Computed values

| crystal | symmetry | method | remark | result |
|---|---|---|---|---|
| InPt6Mn | Fm-3m | DFT (r2SCAN) | - | total spin moment per formula unit 0.00 μB |
| LaWN3 | C2/m | DFT (r2SCAN) | - | total magnetic moment 0.00 μB/formula unit |
| Lu3CuO5 | P21/c | DFT (r2SCAN) | - | total moment μ_tot 0.00 μB per formula unit |
| slaked lime (Ca(OH)2) | Cm | r2SCAN+D3 | - | total spin moment per formula unit 0.00 μB |
| Ni5Pt2Fe2 | C2/m | r2SCAN+rVV10 | - | magnetic moment 10.57 μB per formula unit |
| CaSrSe2S2 | F222 | HSE06+D3 | - | total moment μ_tot 0.00 μB per formula unit |
| AlY2H2 | Cmcm | DFT (r2SCAN) | - | magnetic moment 0.00 μB/formula unit |
| HfMn2O6 | P-31m | r2SCAN+rVV10 | not the ground state | net magnetic moment 6.00 μB/formula unit |
| PrRhS3 | R-3 | DFT (r2SCAN) | 4f moments left out | magnetic moment 0.00 μB per formula unit |
| Cu2CeTl2S4 | C2/m | r2SCANh | - | net magnetic moment 0.00 μB/formula unit |
| RuLaSbO6 | P312 | PBEsol+SOC | another spin order may be lower | net magnetic moment 1.99 μB/formula unit |
| Ba3Ga4O9 | P-1 | hybrid DFT (HSE06) | - | magnetic moment 0.00 μB/formula unit |
| KSrCu2Sb2 | P-3m1 | r2SCAN+rVV10 | - | total spin moment 0.00 μB per formula unit |
| TaTiC2 | R-3m | DFT (r2SCAN) | - | total spin moment 0.00 μB/formula unit |
| Ga2Mn2Mg | P4/mbm | DFT (r2SCAN) | - | net magnetic moment 6.72 μB per formula unit |
| Mo3Fe9Ga4Al2 | Pmmn | DFT-LDA | - | magnetic moment 0.00 μB/formula unit |